DFT results

Sb<sub>2</sub>O<sub>3</sub> (space group P-3m1) / PBE / unit cell volume (Z = 4): 507.0 Å³
Ti<sub>3</sub>CN<sub>2</sub> (space group C2/c) / PBEsol / unit cell volume: 227.6 Å³ / number of atoms in the cell: 24
Li<sub>6</sub>CoMnN<sub>4</sub> (space group I222) / WC (remark: doubtful) / unit cell volume (Z = 2): 211.8 Å³
Pd<sub>3</sub>P<sub>2</sub>S<sub>8</sub> (space group P-3m1) / BEEF-vdW / unit cell volume: 340.3 Å³ / number of atoms in the cell: 13
TaCu (space group P4/mmm) / PET-OMat-S (machine-learned potential) / unit cell volume (2 atoms): 30.15 Å³
B2 RhGa (space group Pm-3m) / PBE0 / unit cell volume (2 atoms): 26.98 Å³ / volume per atom: 13.49 Å³
BaPt<sub>2</sub>Cu (space group R-3m) / r2SCAN / unit cell volume (hexagonal axes, 12 atoms): 283.4 Å³
KF (space group Fm-3m) / PET-MAD-S 1.6+D3(BJ) (machine-learned potential) / unit cell volume: 147.9 Å³ / number of formula units Z: 4
SrInRuO<sub>5</sub> (space group Pna2<sub>1</sub>) / r2SCAN / unit cell volume: 406.7 Å³ / number of formula units Z: 4
Rb<sub>2</sub>AsCl<sub>5</sub> (space group I4mm) / TPSS / unit cell volume: 547.1 Å³ / number of formula units Z: 2
CsNaCdO<sub>2</sub> (space group C2/m) / MACE-MPA-0 (machine-learned potential) / unit cell volume: 415.0 Å³ / number of formula units Z: 4
SrBi2S6 (space group P-31m) / PBEsol / unit cell volume: 245.2 Å³ / number of atoms in the cell: 9
Al<sub>3</sub>SbSe<sub>4</sub> (space group P2<sub>1</sub>/m) / r2SCAN+rVV10 / unit cell volume (Z = 2): 416.8 Å³
MgAu<sub>2</sub>SiTe<sub>4</sub> (space group I-42m) / HSE06 / unit cell volume (Z = 2): 488.0 Å³
HfZrN<sub>2</sub> (space group P6<sub>3</sub>/mmc) / PET-OMat-S (machine-learned potential) / unit cell volume: 95.72 Å³ / number of formula units Z: 2
Pb2GeS2Se (space group P3m1) / revPBE / unit cell volume: 159.9 Å³ / number of atoms in the cell: 6 / volume per atom: 26.65 Å³
AgTe (space group F-43m) / PBE / unit cell volume (8 atoms): 253.9 Å³
Sc3SiB6 (space group Pmma) / r2SCAN / unit cell volume (40 atoms): 435.6 Å³ / volume per atom: 10.89 Å³
Sc<sub>3</sub>As<sub>2</sub>S (space group Immm) / PET-MAD-S 1.6 (machine-learned potential) / unit cell volume: 235.3 Å³ / number of formula units Z: 2 / volume per atom: 19.61 Å³
IrCoPbO<sub>6</sub> (space group P-31c) / MACE-MPA-0 (machine-learned potential) / unit cell volume: 230.5 Å³ / number of formula units Z: 2 / volume per atom: 12.81 Å³
TiOs<sub>2</sub>Si (space group Fm-3m) / rSCAN / unit cell volume (Z = 4): 217.0 Å³
CrPtPd<sub>6</sub> (space group P4/mmm) / PBEsol / unit cell volume: 115.1 Å³ / number of atoms in the cell: 8
wurtzite ZnTe (space group P6<sub>3</sub>mc) / PBEsol / unit cell volume (Z = 2): 111.8 Å³
Sr<sub>3</sub>WN<sub>3</sub> (space group Cmcm) / r2SCAN / unit cell volume (Z = 4): 547.7 Å³ / volume per atom: 19.56 Å³
Pd2CdIn5 (space group Amm2) / PET-OMat-S (machine-learned potential) / unit cell volume (16 atoms): 356.3 Å³
NbWSi<sub>4</sub> (space group P2<sub>1</sub>/m) / PET-MAD-S 1.6 (machine-learned potential) / unit cell volume (12 atoms): 166.7 Å³
Zr<sub>2</sub>MoIn (space group Fm-3m) / r2SCAN / unit cell volume (Z = 4): 325.3 Å³
Ti<sub>3</sub>GaN (space group Pm-3m) / PBEsol / unit cell volume: 67.15 Å³ / number of atoms in the cell: 5
Se (space group P3121) / PBE+D3(BJ) / unit cell volume: 73.19 Å³ / number of atoms in the cell: 3
MgHf2 (space group P-3m1) / r2SCAN / unit cell volume: 135.4 Å³ / number of atoms in the cell: 6
Bi6WO12 (space group R-3) / r2SCAN / unit cell volume (hexagonal axes): 884.1 Å³ / number of atoms in the cell: 57
Si<sub>2</sub>CN<sub>4</sub> (space group Aea2) / PBEsol / unit cell volume: 373.9 Å³ / number of atoms in the cell: 28